We ran PET-OMat-S (machine-learned potential) on PdSnS (space group Pca2_1, #29) and found that its cell volume per atom is 20.0 Å^3/atom.